First-principles data

compound  space group  theory  result
B2 Fe5 Nb2 V1  #127  DFT-r2SCAN  average QTAIM atomic volume of Nb 12.6 Å³; average QTAIM atomic volume of V 10.0 Å³; average QTAIM atomic volume of Fe 11.7 Å³; average QTAIM atomic volume of B 8.4 Å³
Rh2 Se6 Tl2 U1  #12  r2SCAN+rVV10  average QTAIM atomic volume of Tl 30.8 Å³; average QTAIM atomic volume of Rh 15.5 Å³; average QTAIM atomic volume of U 20.0 Å³; average QTAIM atomic volume of Se 27.2 Å³
Au1 Cs1 I2  #12  r2SCAN+rVV10  average QTAIM atomic volume of Cs 39.4 Å³; average QTAIM atomic volume of Au 32.2 Å³; average QTAIM atomic volume of I 47.7 Å³
Au1 I6 In1 Rb2  #1  r2SCAN+rVV10  average QTAIM atomic volume of Rb 31.1 Å³; average QTAIM atomic volume of Au 34.4 Å³; average QTAIM atomic volume of In 21.5 Å³; average QTAIM atomic volume of I 52.6 Å³
BiMgAuTe3  P21/m  r2SCAN+rVV10  average QTAIM atomic volume of Bi 26.9 Å³; average QTAIM atomic volume of Mg 7.0 Å³; average QTAIM atomic volume of Au 23.5 Å³; average QTAIM atomic volume of Te 39.6 Å³
Ta3 Ti2 W1  #2  DFT-r2SCAN  average QTAIM atomic volume of Ti 11.2 Å³; average QTAIM atomic volume of Ta 19.7 Å³; average QTAIM atomic volume of W 22.4 Å³
normal spinel Mg₂TiO₄  #227  DFT-r2SCAN  average QTAIM atomic volume of Mg 4.5 Å³; average QTAIM atomic volume of Ti 8.2 Å³; average QTAIM atomic volume of O 14.1 Å³
C₁₂H₁₃ClN₂O  #31  r2SCAN+rVV10  average QTAIM atomic volume of C 10.2 Å³; average QTAIM atomic volume of H 6.0 Å³; average QTAIM atomic volume of O 17.5 Å³; average QTAIM atomic volume of N 12.5 Å³; average QTAIM atomic volume of Cl 34.4 Å³
Ga2 Mg4 Zn1  #63  DFT-r2SCAN  average QTAIM atomic volume of Mg 7.6 Å³; average QTAIM atomic volume of Zn 38.2 Å³; average QTAIM atomic volume of Ga 34.2 Å³
In1 K2 Li1 P2  #72  r2SCAN+rVV10  average QTAIM atomic volume of K 22.6 Å³; average QTAIM atomic volume of Li 3.9 Å³; average QTAIM atomic volume of In 19.9 Å³; average QTAIM atomic volume of P 39.8 Å³
Sr3Ag2Al9  Immm  DFT-r2SCAN  average QTAIM atomic volume of Sr 18.7 Å³; average QTAIM atomic volume of Ag 25.7 Å³; average QTAIM atomic volume of Al 21.7 Å³
Ca2 Ge1 Zn3  #26  DFT-r2SCAN  average QTAIM atomic volume of Ca 14.3 Å³; average QTAIM atomic volume of Zn 21.9 Å³; average QTAIM atomic volume of Ge 28.6 Å³
Pt1 Sn1 U1  #189  DFT-r2SCAN  average QTAIM atomic volume of U 21.6 Å³; average QTAIM atomic volume of Pt 24.8 Å³; average QTAIM atomic volume of Sn 21.5 Å³
Br6 Ce1 Li2 Rb1  #148  r2SCAN+U  average QTAIM atomic volume of Rb 29.2 Å³; average QTAIM atomic volume of Li 4.1 Å³; average QTAIM atomic volume of Ce 20.9 Å³; average QTAIM atomic volume of Br 41.4 Å³
Mg1 P4 Si2 Sr1  #82  DFT-r2SCAN  average QTAIM atomic volume of Sr 18.8 Å³; average QTAIM atomic volume of Mg 7.7 Å³; average QTAIM atomic volume of Si 8.8 Å³; average QTAIM atomic volume of P 32.3 Å³
CaYBiSe4  P2/m  r2SCAN+rVV10  average QTAIM atomic volume of Ca 14.1 Å³; average QTAIM atomic volume of Y 15.3 Å³; average QTAIM atomic volume of Bi 22.9 Å³; average QTAIM atomic volume of Se 36.5 Å³
Au2 Pd1 Zn6  #71  DFT-r2SCAN  average QTAIM atomic volume of Pd 18.8 Å³; average QTAIM atomic volume of Au 22.2 Å³; average QTAIM atomic volume of Zn 13.8 Å³
ordered LaGe₀.₅Si₁.₅  #69  DFT-r2SCAN  average QTAIM atomic volume of La 22.7 Å³; average QTAIM atomic volume of Ge 23.4 Å³; average QTAIM atomic volume of Si 21.7 Å³
Cl8 K3 Rb1 Tl4  #166  r2SCAN+rVV10  average QTAIM atomic volume of Rb 27.2 Å³; average QTAIM atomic volume of K 21.4 Å³; average QTAIM atomic volume of Tl 32.8 Å³; average QTAIM atomic volume of Cl 36.0 Å³
C₁₄H₁₈Cl₂N₂Pd  #2  r2SCAN+rVV10  average QTAIM atomic volume of N 11.3 Å³; average QTAIM atomic volume of H 6.4 Å³; average QTAIM atomic volume of Pd 16.4 Å³; average QTAIM atomic volume of C 9.6 Å³; average QTAIM atomic volume of Cl 33.3 Å³
ordered Zr₂Se₂.₅S₀.₅  #12  DFT-r2SCAN  average QTAIM atomic volume of Zr 13.8 Å³; average QTAIM atomic volume of Se 30.3 Å³; average QTAIM atomic volume of S 21.8 Å³
Rb2Pd4U6S17  P4/mnc  DFT-r2SCAN  average QTAIM atomic volume of Rb 27.5 Å³; average QTAIM atomic volume of Pd 18.7 Å³; average QTAIM atomic volume of U 18.8 Å³; average QTAIM atomic volume of S 26.1 Å³
Ag6 Al1 Zn5  #65  DFT-r2SCAN  average QTAIM atomic volume of Ag 18.5 Å³; average QTAIM atomic volume of Zn 13.1 Å³; average QTAIM atomic volume of Al 10.4 Å³
Li3GaRh2O6  C2/m  DFT-r2SCAN  average QTAIM atomic volume of Li 3.0 Å³; average QTAIM atomic volume of Ga 7.1 Å³; average QTAIM atomic volume of Rh 11.6 Å³; average QTAIM atomic volume of O 11.9 Å³